DFT results

Formula & Symmetry & Theory & Result \\
\hline
Co2Zn2Si & P-3m1 & r2SCAN-L & unit cell volume 64.60 Å³; number of atoms in the cell 5 \\
Cs2ThBr6 & Fm-3m & r2SCAN+rVV10 & cell volume V (36 atoms) 1372 Å³; volume per atom 38.10 Å³ \\
orthorhombic NiO4S & Cmcm, No. 63 & r2SCANh & unit cell volume (24 atoms) 254.2 Å³ \\
trigonal ClFeO6Rb & P312, No. 149 & PBEsol & conventional cell volume (9 atoms) 121.1 Å³; volume per atom 13.46 Å³ \\
orthorhombic Ga2NP & Pmm2, No. 25 & MACE-MPA-0 (machine-learned potential) & unit cell volume 191.6 Å³; number of formula units Z 3 \\
tetragonal CrRh2 & I4/mmm, No. 139 & HSE12s & conventional cell volume (6 atoms) 76.17 Å³ \\
rhombohedral Ca2IP & R-3m, No. 166 & LDA & unit-cell volume (hexagonal axes, 12 atoms) 329.7 Å³ \\
monoclinic Al2GaIn2Sb5 & Cm, No. 8 & vdW-DF2 & unit cell volume 719.5 Å³; number of formula units Z 2 \\
tetragonal GaN2Y & P4/mmm, No. 123 & rSCAN & cell volume V (Z = 1) 50.25 Å³ \\
MgZnY4Sc2N2 & I4/mmm & r2SCAN & cell volume V 416.6 Å³; number of formula units Z 2 \\
Mn2Fe2HfZrSi4 & C222 & PET-OMat-S (machine-learned potential) & volume of the unit cell 281.5 Å³; number of formula units Z 2 \\
rhombohedral BiRbTe2 & R-3m, No. 166 & r2SCAN+rVV10 & volume of the conventional unit cell (hexagonal axes) 459.0 Å³; number of atoms in the cell 12 \\
Hf2ZrO6 & Immm & PBE & volume of the unit cell 197.5 Å³; number of formula units Z 2 \\
trigonal BaO2Zn & P3_121, No. 152 & r2SCAN+U & volume of the unit cell (12 atoms) 201.5 Å³ \\
monoclinic Ge2S5Se5Sn3 & Cm, No. 8 & SevenNet-l3i5+D3(BJ) (machine-learned potential) & cell volume V 694.7 Å³; number of atoms in the cell 30 \\
monoclinic Li2MgO24Sc4Si8 & C2/m, No. 12 & r2SCAN & volume of the unit cell 918.1 Å³; number of formula units Z 2 \\